Compound, Theory, Conventional cell volume (8 atoms) [Å³], Volume per atom [Å³]
diamond cubic elemental tin, SevenNet-0 (machine-learned potential), 293.1, 36.64